compound; symmetry; system; experimental value; method; remark; result
film of BAs(110) on ZnAl2O4(110); -; -; -; r2SCAN+rVV10; -; "work of separation 1.67 J/m²; shortest distance across 1.44 Å; interface dipole 0.40 eV"
PdO2; P-3m1; -; -; PET-MAD-S 1.6+D3(BJ) (machine-learned potential); -; lowest optical phonon at the zone centre (negative if imaginary) 502.6 cm⁻¹
BaCu2(AsO4)2; P2_1/c; -; -; r²SCAN; -; "electrons per atom (filled shells, Ba 5p) 5.9; band centre from the valence band top (filled shells, Ba 5p) -11.05 eV; electrons per atom (filled shells, Cu 3d) 9.2; band centre from the valence band top (filled shells, Cu 3d) -1.81 eV; electrons per atom (filled shells, As 4s) 0.5; band centre from the valence band top (filled shells, As 4s) -9.14 eV"
ordered SrCu3Ga0.5Al0.5; R-3m; -; -; r²SCAN; -; volume 19.1 Å³ per atom
K3SiH7; C2/m; -; -; r²SCAN; -; "electron mass (along b) 0.59 m_e; electron mass (along a) 0.70 m_e; electron mass (normal to the ab plane) 0.91 m_e"
NaInZrSe3; P2_1/m; -; -; PET-OMat-S (machine-learned potential); -; "shear modulus (Hill average) 16.31 GPa; Young's modulus (Hill average) 39.89 GPa; Poisson's ratio (Hill average) 0.223; longitudinal speed of sound in a polycrystal 3.056 km/s; transverse speed of sound in a polycrystal 1.825 km/s; elastic Debye temperature 202.1 K"
CaAl2Sb2O7; R32; -; -; perturbation theory (r2SCAN); -; electronic permittivity, as AMSET was given it 3.4
TiCrMn2; Fm-3m; -; -; r²SCAN; -; volume 13.9 Å³ per atom
FrTlF3; Fm-3m; -; -; r²SCAN; -; volume 22.3 Å³ per atom
zinc-blende InAs; F-43m; -; a = 6.06 Å (cubic); HSE06; -; lattice constant a 6.109 Å
RbScTe2; P-3m1; -; -; LDA; -; lowest optical phonon at the zone centre (negative if imaginary) 63.31 cm⁻¹
a-Zn0.54Ga0.46Ox; -; -; -; r2SCAN+rVV10; a learned potential made the glass; "density 5.300 g/cm³; Young's modulus 97.596 GPa; mean coordination of the cations 4.245; mean bond length 1.928 Å; formation energy -1.784 eV/atom"
NaSbF4; P21/c; -; -; r2SCAN+rVV10; -; mean electron mass 1.30 electron masses
Zr2Nb; I4/mmm; -; -; PBEsol+DMFT; -; "largest lasting moment of a d shell in the paramagnet 0.241 μB; largest instantaneous moment of a d shell 1.789 μB; mass enhancement of the quasiparticles 1.073"
Ir2P; Fm-3m; -; -; r²SCAN; -; "highest phonon frequency 441 cm-1; mean phonon frequency 205 cm-1; Debye temperature of the mean phonon frequency 393 K; widest phonon gap 112 cm-1; zero point energy 38.1 meV/atom; isochoric specific heat at 298 K 0.163 J/(g K)"
Sc5AuZn4; P4/mmm; -; -; r²SCAN; -; "mean Bader charge (Sc) 1.49 e; mean Bader charge (Au) -1.79 e; mean Bader charge (Zn) -1.41 e"
GaSe2; P1; -; -; r2SCAN and r2SCAN+rVV10; -; highest polar longitudinal frequency 305 cm-1
Hf3TaS6Te2; C2/m; -; -; rVV10; -; "density of states within about 0.4 eV of the Fermi level 0.369 states/eV per atom; highest zone-centre vibration of the computed cell 309.4 cm⁻¹"
Zr3N4; R-3m; +1.6% equibiaxial strain in (0001); "unstrained Zr3N4 (cubic Th3P4 type, I-43d): band gap = 1.6 eV (direct; spectroscopy combined with theory, soft X-ray spectroscopy)"; PBEsol; -; calculated smallest direct gap 0.947 eV
Ta3Nb2B6; Cmmm; -; -; r²SCAN; -; "interband ε2 (0.5 eV) 78; interband ε2 (0.75 eV) 45; interband ε2 (1 eV) 34; interband ε2 (1.25 eV) 28; interband ε2 (1.5 eV) 24; interband ε2 (2 eV) 19"
ScInS3; Cmc2_1; -; -; r2SCAN+rVV10; -; energy of formation -1.44 eV per atom
barium monoferrite (BaFe2S4); I4/m; -; -; r2SCAN shifted to the HSE06 gap; -; "refractive index at 589 nm (across c) 2.81; refractive index at 589 nm (along c) 3.23"
C11b Ti2Pd; -; (001) slab, outermost layer half a plane of Pd, subsurface Ti; -; r²SCAN; -; work function 4.15 eV
CeErTe3; Cmcm; -; -; r2SCAN+rVV10 shifted to the HSE06 gap; -; "refractive index at 589 nm (along a) 3.43; refractive index at 589 nm (along b) 3.50; refractive index at 589 nm (along c) 3.46"
Nb3Si5C8; P3m1; 3 GPa; -; r²SCAN; -; "lattice constant a 3.167 Å; lattice constant c 21.50 Å; density 4.581 g/cm³; mean distance to the nearest neighbour 1.928 Å; shortest distance from Si to its first shell of neighbours 1.869 Å; longest distance from Si to its first shell of neighbours 1.943 Å"
Ca3SeS2; Immm; -; -; r²SCAN; -; "elastic constant (C44) 33.6 GPa; elastic constant (C55) 53.0 GPa; elastic constant (C66) 33.8 GPa"
CsRb2Ag3Sb2; R-3m; -; -; r2SCAN+rVV10; -; "quadrupole coupling size (Sb) 77.1 MHz; highest NQR line (Sb) 23.1 MHz"
brannerite-type CdV2O6; C2/m; holes; -; r2SCAN with spin–orbit coupling; -; "Seebeck coefficient at 900 K (doping 1e+18 per cm³) 776 μV/K; Seebeck coefficient at 900 K (doping 1e+19 per cm³) 577 μV/K; Seebeck coefficient at 900 K (doping 1e+20 per cm³) 380 μV/K; Seebeck coefficient at 900 K (doping 1e+21 per cm³) 191 μV/K"
ZrPd14Au; P4/mmm; -; -; PBEsol; -; density of states within about 0.4 eV of the Fermi level 1.214 states/eV per atom
Sr2YCo2GaO7; Ima2; -; -; r2SCAN+U; -; "elastic constant (C44) 40.6 GPa; elastic constant (C55) 31.8 GPa; elastic constant (C66) 32.5 GPa"
Cu2ZnSnSe3S; P1; aluminum dopant on a zinc site (AlZn), in the growth environment that most promotes this defect; -; r2SCAN with HSE06 band edges; -; "formation energy with Fermi level at valence band top (charge +1) 0.06 eV; formation energy with Fermi level at valence band top (charge 0) 0.96 eV; formation energy with Fermi level at valence band top (charge -1) 2.51 eV"
Zr4IrGa; P4/mcc; -; -; r²SCAN; -; states at the Fermi level 1.09 per eV per atom